First-principles data

1. Ti7V2Os8Si2 [I4/mmm]: r2SCAN meta-GGA rigidity modulus 149 GPa, modulus of elasticity in tension 375 GPa
2. Fr2KV3F12 [R-3, rhombohedral]: r2SCAN+U V magnetic moment 1.51 μ_B
3. Co2FeSi [Fm-3m], dilute Cu solute: r2SCAN meta-GGA ΔH_sol(Cu) -0.02 eV, heat of solution of copper at its solubility limit -0.02 eV, change in crystal volume on incorporating a single copper impurity -3.4 Å3, excess of the dissolution enthalpy at saturation over its element-referenced value 0.00 eV
4. PbGaO(BO3) [Pnma, orthorhombic]: r2SCANh calculated band-gap energy 4.40 eV
5. Sc2TiZn3 [P4/mmm, tetragonal]: r2SCAN meta-GGA plasma energy 3.31 eV, root mean square (RMS) electron velocity on the Fermi surface 3.75 ×10⁵ m/s, bulk resistivity × electron mean free path 17.6 ×10⁻¹⁶ Ω m², smallest principal plasma frequency 3.00 eV, largest intraband plasma frequency 3.46 eV, ρλ along the most favorable axis 16.5 ×10⁻¹⁶ Ω m²
6. Sn2VMo2S10 [P-3m1, trigonal]: r2SCAN+SOC net magnetization 0.08 μB/atom
7. VCuSn2 [P4/nmm, tetragonal]: r2SCAN meta-GGA ΔEf 0.11 eV atom⁻¹
8. Mg2ScCu3 [P4/mmm, tetragonal], on the lattice of Mg2ScPd3: GGA-PBEsol lowest optical-branch frequency at the BZ center (negative for an imaginary mode) 86.44 cm⁻¹
9. Hf3Ti4CN6 [R3m]: DFT-LDA (remark: doubtful: it includes the strain energy of another functional's geometry) ΔEf -1.99 eV atom⁻¹
10. Pb2Bi2Se5 [P-3m1]: r2SCAN+rVV10 elastic tensor component C11 85.7 GPa, elastic tensor component C12 24.7 GPa, elastic tensor component C13 25.7 GPa, elastic tensor component C33 46.4 GPa, elastic tensor component C44 26.6 GPa, elastic tensor component C14 -13.2 GPa
11. Ca2ZrO4 [Pbam, orthorhombic]: r2SCAN meta-GGA bulk elastic modulus 134 GPa
12. Rb7Au4Br [Cm, monoclinic]: r2SCAN meta-GGA plasma energy 1.73 eV, root mean square (RMS) electron velocity on the Fermi surface 3.00 ×10⁵ m/s, bulk resistivity × electron mean free path 52.5 ×10⁻¹⁶ Ω m², smallest principal plasma frequency 0.89 eV, largest intraband plasma frequency 2.63 eV, ρλ along the most favorable axis 23.8 ×10⁻¹⁶ Ω m²